First-principles data

Compound & Symmetry & Case & Theory & Remark & Result \\
\hline
K$_{2}$C$_{2}$O$_{4}$·H$_{2}$O & No. 15 & holes & r2SCAN+SOC & The holes are so heavy that they may hop rather than move in bands, which the calculation assumes & Seebeck coefficient at 300 K and a carrier concentration of 1e+18 cm⁻³ 768 uV/K; Seebeck coefficient at 300 K and a carrier concentration of 1e+19 cm⁻³ 570 uV/K; Seebeck coefficient at 300 K and a carrier concentration of 1e+20 cm⁻³ 372 uV/K; Seebeck coefficient at 300 K and a carrier concentration of 1e+21 cm⁻³ 179 uV/K \\
Bi$_{6}$Mg$_{4}$O$_{13}$ & No. 38 & - & PBEsol & - & minimum optical phonon frequency ω$_{min}$ at the Γ point (imaginary modes negative) 29.88 cm-1; average high-frequency dielectric constant 5.472; long-wavelength refractive index n$_{∞}$ averaged over polarisation directions 2.339 \\
Fe(100) on top of LaYO$_{3}$(100) & - & - & r2SCAN+rVV10 & - & minimum interfacial distance 1.93 angstrom; interface dipole Δ 1.44 eV \\
TiNbTe4 & P2/m & - & r2SCAN+rVV10 & - & real dielectric function ε$_{1}$(633 nm) 4.1; imaginary part of the dielectric function at 633 nm 6.9 \\
Bi$_{2}$PtBa$_{2}$ & No. 12 & - & r2SCAN+rVV10 & - & minimum Pt–Bi interatomic distance 2.76 angstrom; minimum Ba–Bi interatomic distance 3.46 angstrom \\
Ba2PdSn6 & P-3m1 & - & r2SCAN & - & volume 29.2 Å3/atom \\
Na2KPdCl5F & Cm & - & SevenNet-l3i5 (machine-learned potential) & - & minimum optical phonon frequency ω$_{min}$ at the Γ point (imaginary modes negative) -40.75 cm-1 \\
AlHg$_{2}$CuS$_{4}$ & No. 82 & gap: HSE06, wavelength: 589, thickness: 500 & r2SCAN with independent particles and HSE06's gap, at long wavelengths & - & index of refraction n(λ → ∞) at the independent-particle level 2.68; Δn(ω→0) in the IPA 0.100 \\